DFT results

| Compound | Symmetry | Case | Theory | Lattice strain perpendicular to the (0001) planes [%] |
|---|---|---|---|---|
| Sn4Ge7Si | P3m1 | -1% biaxial strain in the (0001) plane | r²SCAN | 0.426 |
| Hf3S2Se2Te2 | P3m1 | -0.75% biaxial strain in the (0001) plane | r²SCAN+D3(BJ) | 0.360 |
| Mg2BeCd3Te6 | P3m1 | -0.5% biaxial strain in the (0001) plane | HSE | 0.368 |
| r-boron nitride | - | +1% biaxial strain in the (0001) plane | r²SCAN+rVV10 | 0.061 |
| In2Ga2BAs5 | R3m | -1.5% biaxial strain in the (0001) plane | r²SCAN | 0.721 |
| SrLaZn2Si2 | P-3m1 | +1.5% biaxial strain in the (0001) plane | r²SCAN | -0.977 |
| MgTi3Ru4 | R-3m | -1% biaxial strain in the (0001) plane | r²SCAN | 1.067 |
| Ba2TlPCl2 | P-6m2 | +1.5% biaxial strain in the (0001) plane | r²SCAN | -0.971 |
| Nb2Co | P-3m1 | -2% biaxial strain in the (0001) plane | GGA-PBEsol | 2.231 |
| Sc2SbBi | P63/mmc | +0.5% biaxial strain in the (0001) plane | r²SCAN | -0.419 |